Q: What does r²SCAN give for K5Na24Cu (space group I-42m)?
A: The cell volume (Z = 2) is 2526 Å³.

Q: What does GGA-PBE give for M'-type terbium orthotantalate?
A: The cell volume is 152.2 Å³, the number of atoms in the cell is 12 and the volume per atom is 12.68 Å³.

Q: What does BLYP give for Cu2Al (space group Fm-3m)?
A: The cell volume is 198.5 Å³ and the number of atoms in the cell is 12.

Q: What does r²SCAN give for TiNi2Cu (space group I4/mmm, No. 139)?
A: The cell volume is 94.16 Å³ and the number of formula units Z is 2.

Q: What does PET-OMat-S (machine-learned potential) give for MgBC (space group P-6m2)?
A: The cell volume is 26.46 Å³ and the number of atoms in the cell is 3.

Task: estimate the BEEF-vdW result for copper diphosphide (space group P2_1/c, No. 14).
Answer: cell volume (12 atoms) 199.3 Å³ and volume per atom 16.61 Å³

Task: estimate the HSE result for Cu3Bi3Te5Se (space group Cm, No. 8) (remark: doubtful: the cells may differ in a second way, such as a distortion that only some of them made, so their differences needn't come from the stated change).
Answer: cell volume 687.2 Å³ and number of formula units Z 2

Task: estimate the SCAN+rVV10 result for magnesium metasilicate post-perovskite.
Answer: cell volume (20 atoms) 160.7 Å³

Q: What does BEEF-vdW give for WPt7 (space group Fm-3m, No. 225)?
A: The cell volume (Z = 4) is 507.4 Å³.

Q: What does r²SCAN give for Pd4C (space group Pm-3m, No. 221)?
A: The cell volume (Z = 1) is 68.90 Å³.

Q: What does GGA-PBEsol give for lanthanum(III) hydride (space group Fm-3m, No. 225)?
A: The cell volume is 166.5 Å³ and the number of atoms in the cell is 16.

Q: What does GGA-PBEsol give for Mn6AlGa (space group P4/mmm)?
A: The cell volume (8 atoms) is 90.16 Å³ and the volume per atom is 11.27 Å³.

Q: What does HSE give for TaRh2Al3 (space group P4/mmm)?
A: The cell volume is 85.34 Å³ and the number of atoms in the cell is 6.

Q: What does r²SCAN give for Sr3Nb4O8Te (space group P2_1/m, No. 11)?
A: The cell volume is 500.8 Å³ and the number of formula units Z is 2.

Q: What does PBE+U give for V2S3O9 (space group P1, No. 1)?
A: The cell volume (Z = 2) is 413.6 Å³.

Task: estimate the r²SCAN result for ReRh2 (space group Cmcm, No. 63).
Answer: cell volume (12 atoms) 166.4 Å³

Q: What does GGA-PBEsol give for lead hafnium oxide (space group Pbam, No. 55)?
A: The cell volume (40 atoms) is 556.8 Å³.

Task: estimate the MACE-MPA-0 (machine-learned potential) result for Zn3Cd (space group Pm-3m, No. 221).
Answer: cell volume 68.00 Å³ and number of formula units Z 1

Task: estimate the GGA-PBEsol result for rhodium aluminide (space group P3m1, No. 156).
Answer: cell volume 56.96 Å³ and number of formula units Z 2

Task: estimate the GGA-PBEsol result for Ag5Te2Se (space group C2/c).
Answer: cell volume 788.7 Å³, number of atoms in the cell 32 and volume per atom 24.65 Å³

Task: estimate the r²SCAN result for SrPd2Ge2 (space group I4/mmm, No. 139).
Answer: cell volume 199.2 Å³, number of atoms in the cell 10 and volume per atom 19.92 Å³

Task: estimate the r²SCAN result for CoNi5 (space group Amm2, No. 38).
Answer: cell volume 126.6 Å³ and number of atoms in the cell 12

Q: What does AM05 give for caesium manganese bromide (space group P6_3/mmc, No. 194)?
A: The cell volume (10 atoms) is 333.5 Å³ and the volume per atom is 33.35 Å³.

Q: What does r²SCAN+rVV10 give for Ti7Te12 (space group P-1, No. 2)?
A: The cell volume is 1004 Å³, the number of formula units Z is 2 and the volume per atom is 26.42 Å³.

Task: estimate the LDA result for BaCaAu2Zn2 (space group P-3m1, No. 164).
Answer: cell volume 136.8 Å³ and number of atoms in the cell 6

Q: What does r²SCAN+rVV10 give for NaLiZnTe2 (space group P3m1, No. 156)?
A: The cell volume (Z = 1) is 128.6 Å³ and the volume per atom is 25.71 Å³.

Task: estimate the vdW-DF-C09 result for CoTi2Te4 (space group C2/m, No. 12).
Answer: cell volume (14 atoms) 307.9 Å³

Task: estimate the GGA-PBEsol result for dibismuth triselenide (space group P2_1/m, No. 11).
Answer: cell volume (Z = 2) 304.1 Å³

Task: estimate the r²SCAN result for Ca2ZnWO6 (space group P2_1/c, No. 14).
Answer: cell volume (Z = 2) 233.0 Å³

Q: What does r²SCAN give for Ca2LaAu3 (space group Cmmm, No. 65)?
A: The cell volume is 295.6 Å³ and the number of formula units Z is 2.

Task: estimate the r²SCAN result for MgTa3O8 (space group Immm).
Answer: cell volume 276.0 Å³, number of formula units Z 2 and volume per atom 11.50 Å³

Q: What does GGA-PBE give for LiMgHf2Sb2 (space group P-4m2, No. 115)?
A: The cell volume is 127.0 Å³ and the number of atoms in the cell is 6.